Calculated properties

Calculations on Rb5P4 (C2/m) with r2SCAN+rVV10 shifted to the HSE06 gap yield a refractive index in the long-wavelength limit of 2.82, an optical permittivity ε_opt of 7.97, a refractive index at 589 nm of 2.15, an optical birefringence (λ → ∞) of 0.828, a Δn(589 nm) of 0.643 and a direct-transition absorption onset at α = 1 × 10⁴ cm⁻¹ of 0.87 eV.